First-principles data

- monoclinic ditellurium bromide (Te₂Br) (C2/m): diffusion Monte Carlo on cohesion (with LDA's fixed nodes) cohesive energy E_coh from diffusion quantum Monte Carlo 2.10 eV/atom